Simulation summary

Task: estimate the r²SCAN result for a random alloy of Ni$_{0.25}$Zn$_{0.75}$Pt [P4/mmm].
Answer: mean sizes of spin moments in atomic spheres (Ni) 0.96 μB and mean sizes of spin moments in atomic spheres (Pt) 0.07 μB

Task: estimate the r2SCAN+U result for Ca$_2$NiWO$_6$ [P2$_1$/c] (at 300 kelvin).
Answer: median free path (heat carriers) 33 nm, median speed (heat carriers) 3.2 km/s and median lifetime (heat carriers) 9.1 ps

Task: estimate the HSE result for the (100) surface of CuSn2 [Pnma] (10.7 Å film).
Answer: calculated band gap 0.00 eV

Q: What does r²SCAN give for Zn4SeS2Te [Cm] (remark: without LO-TO splitting)?
A: The highest zone-center phonon frequency is 299 cm⁻¹.

Q: What does GGA-PBEsol give for Li$_2$SnS$_3$ [Imm2] (remark: without LO-TO splitting)?
A: The highest zone-center phonon frequency is 395 cm⁻¹.

Task: estimate the r²SCAN result for Mg$_5$InAl [P4/mmm].
Answer: width of hyperbolic range 0.00 eV and mean interband ε2 from 800 to 2500 nm 49

Q: What does r2SCAN with HSE06 band edges give for a nitrogen-on-oxygen substitution in clinobarylite (BaBe$_2$Si$_2$O$_7$) (2a position with (x, y, z) = (0, 0.78, 0.41))?
A: The unpaired electrons (charge +3) is 0.00, the unpaired electrons (charge +2) is 1, the unpaired electrons (charge +1) is 0.00, the unpaired electrons (charge 0) is 1 and the unpaired electrons (charge -1) is 0.00.

Task: estimate the r2SCAN+rVV10 result for a-Ge$_{28}$Se$_{39}$S$_{33}$ (remark: a learned potential made the glass).
Answer: harmonic heat capacity (100 K) 0.237 J/(g K), harmonic heat capacity (150 K) 0.298 J/(g K), harmonic heat capacity (200 K) 0.334 J/(g K), harmonic heat capacity (250 K) 0.355 J/(g K), harmonic heat capacity (300 K) 0.369 J/(g K) and harmonic heat capacity (400 K) 0.383 J/(g K)

Task: estimate the r²SCAN result for the (110) surface of Mg2CrIr5B2 [P4/mbm] (ending in half a plane of Cr over MgIr2).
Answer: outer atoms move out from slab middle (Cr) 0.07 Å

Task: estimate the r2SCAN+rVV10 and r2SCAN result for In2SnSe5 [P1] (remark: signs depend on the cell's orientation).
Answer: piezoelectric stress coefficient (e31) 0.08 C/m², piezoelectric stress coefficient (e32) 0.06 C/m², piezoelectric stress coefficient (e33) 0.09 C/m², piezoelectric stress coefficient (e34) 0.08 C/m², piezoelectric stress coefficient (e35) 0.24 C/m² and piezoelectric stress coefficient (e36) -0.04 C/m²

Task: estimate the r²SCAN result for Mo2AlC MAX phase [P63/mmc].
Answer: resistivity from phonons at 300 K (in the basal plane) 12.53 μΩ cm, resistivity from phonons at 300 K (along c) 36.02 μΩ cm, electron-phonon coupling constant λ 0.377 and electrons' mean free path at 300 K 7.367 nm

Task: estimate the r²SCAN result for Li$_4$UTi$_3$S$_8$ [R-3m].
Answer: net magnetic moment 0.00 μB per atom